* La4IrGa3 in Pmm2: r²SCAN reflectance (450 nm) 52 %, reflectance (550 nm) 53 %, reflectance (633 nm) 55 %, reflectance (650 nm) 54 %
* Sc<sub>2</sub>CuAu<sub>2</sub>ZnAl<sub>2</sub> in P-4m2: r²SCAN reflectance (450 nm) 49 %, reflectance (550 nm) 52 %, reflectance (633 nm) 61 %, reflectance (650 nm) 62 %